{"formula": "B2 Li2 Se5", "sg": "Cmme", "xc": "r2SCAN, from the elastic constants", "longitudinal elastic wave velocity of the polycrystalline aggregate [km/s]": 2.70, "polycrystalline shear wave velocity vs [km/s]": 1.23, "Debye temperature (TD) derived from the elastic tensor [K]": 139}